[r2SCAN+rVV10 with HSE06 band edges] monolayer Sb2Te3/Ag(100) (remark: this method failed a lab check: a barrier's change between two contacts, against spectra): Schottky barrier Φn = -0.298 eV, Schottky barrier Φp = 1.03 eV
[r2SCAN+rVV10 with HSE06 band edges] Ru(0001)/Li2CO3(001) (zabuyelite type) interface: Schottky barrier Φn = 4.03 eV
[r2SCAN+rVV10 with HSE06 band edges] I4/mcm CoSn2(101) on F-43m NbRuSb(110) (remark: this method failed a lab check: a barrier's change between two metals on one substrate): Schottky barrier Φn = 0.21 eV, Schottky barrier Φp = 0.79 eV
[r2SCAN+rVV10 with HSE06 band edges] monolayer MoS2/Al(100) (remark: this method failed a lab check: a barrier's change between two contacts, against spectra): Schottky barrier Φn = 0.479 eV, Schottky barrier Φp = 1.60 eV
[r2SCAN+rVV10 with HSE06 band edges] Pt(111) contact on SrSi6N8(100) (remark: this method failed a lab check: a barrier's change between two metals on one substrate): Schottky barrier Φn = 2.41 eV, Schottky barrier Φp = 2.03 eV
[r2SCAN+rVV10 with HSE06 band edges] Fe(110) on LiTaO3(10−10) (lithium niobate structure): Schottky barrier Φn = 1.11 eV